Computed values

Crystal	Space group	Case	Functional	Remark	Result
MgTi2Fe8Ga	R3m	-	r2SCAN	-	volume 13 Å³/atom
CaCrMnP2	I-4m2	-	HSE06	doubtful: it relaxed to a cell whose proportions differ from the given one's by over 8%	volume 18 Å³/atom
Ag2PTeSe4	P1	-	r2SCAN+rVV10	-	bulk modulus K 30 GPa
InNi2Au	F222	-	vdW-DF-cx	-	calculated VBM–CBM gap 0.0 eV
GaIn7O12	C2/c	-	r2SCAN	-	highest longitudinal-optic (LO) polar mode frequency 629 1/cm
Al2GaN3	I-4m2	neutral V(N) (next to 2 Al and 2 Ga), 54-atom supercell, elemental reference states	MACE-MPA-0 (machine-learned potential)	-	defect formation enthalpy ΔHf 4.1 eV
Cu3GeTe2	P6_3/mmc	-	vdW-DF3-opt2	-	calculated VBM–CBM gap 0.0 eV
elpasolite-type N2H8NaAlF6	-	-	r2SCAN	-	electron DOS mass mde 0.54 m0; 300 K effective density of conduction-band states NC 9.8e+18 cm⁻³; energy separation to the next conduction band 3.39 eV; hole eff. mass 8.3 m0; valence-band density-of-states effective mass 24 m0; effective DOS Nv (T = 300 K) 2.9e+21 cm⁻³
Al2In2PAs3	P3m1	biaxial ε∥ = -1.2%, (10-10) plane	HSE06	-	lowest zone-centre optic mode frequency (negative when imaginary) 42.46 1/cm
Zn4HfSc5	P4/mmm	-	r2SCAN	-	volume-specific absorption cross-section σ_abs/V of a small sphere in H₂O (400–700 nm) 18 μm²/μm³; volume-specific absorption cross-section σ_abs/V of a small sphere in H₂O (700–1350 nm) 7.6 μm²/μm³
MgCa2Cs3Cl9	P-3m1	-	r2SCAN+rVV10 shifted to the HSE06 gap	-	long-wavelength refractive index 1.69; optical dielectric constant 2.84; real part of the complex refractive index at 589 nm 1.71; long-wavelength birefringence 0.000; birefringence at 589 nm 0.000; Abbe number 48
KMn5(SeO3)6	C2/c	-	r2SCAN+U	-	magnetic moment per atom 0.0 Bohr magnetons per atom